Calculated properties

Calculations on fcc elemental silver with PET-OMat-S (machine-learned potential) yield a unit cell volume of 71.45 Å³ and a number of atoms in the cell of 4. With MACE-MPA-0 (machine-learned potential), we obtain for InNiPtSc (I-4m2, tetragonal) a unit cell volume of 134.8 Å³, a number of atoms in the cell of 8 and a volume per atom of 16.85 Å³. Calculations on GaNiS$_4$Sb (Pbca, orthorhombic) with r2SCAN+rVV10 yield a unit cell volume of 1081 Å³ and a number of formula units Z of 8. With HISS+SOC, we obtain for Au$_2$BaGe$_2$ (I4/mmm, tetragonal) a unit cell volume (Z = 2) of 224.1 Å³. Calculations on ordered Ga$_{1.5}$Al$_{0.5}$O$_3$ (Cm, monoclinic) with r2SCANh yield a unit cell volume (20 atoms) of 201.6 Å³. With r2SCAN0, we obtain for lithium trifluoroberyllate (LiBeF$_3$) (Pbca, orthorhombic) a unit cell volume (80 atoms) of 728.8 Å³. Calculations on BeHg4S5 (I-4) with r²SCAN yield a unit cell volume (20 atoms) of 461.1 Å³. Calculations on caesium hexafluorosilicate (Cs$_2$SiF$_6$) (Fm-3m, cubic) with GGA-PBE yield a unit cell volume (36 atoms) of 744.7 Å³.